When Ir2Mn6N (P4/mmm, tetragonal) (double counting: fixed, kelvin: 600) is calculated with PBEsol+DMFT at 600 K with a fixed double counting, the magnetic-ion contribution to the states at the poorer edge of the DMFT gap (0 if there is no gap or a wide band sets it) is 0.0 %.
When Th2O2SeS (P4mm, tetragonal) (temperature: 300) is calculated with self-consistent phonons (a learned potential corrected by PBEsol, on DFT's structure as the potential relaxed it when warm), the SCPH static-limit frequency of the lowest superlattice phonon at 300 K with a potential corrected to the PBEsol level is 44 cm⁻¹, the static frequency ω of the lowest-lying unit-cell-doubling phonon at T = 300 K by SCPH on a PBEsol-corrected potential is 44 cm⁻¹, the static frequency of the lowest zone-centre optic mode at 300 K from SCPH using a potential corrected to PBEsol is 89 cm⁻¹, the static frequency ω of the lowest-lying q = 0 optical phonon (if a polar mode) at T = 300 K by SCPH on a PBEsol-corrected potential is 89 cm⁻¹, the anharmonicity score σ^A at T = 300 K from SCPH using an ML potential corrected to PBEsol is 0.20 and the volume per atom at 300 K (SCPH, PBEsol-corrected ML potential) is 18.14 Å³ per atom.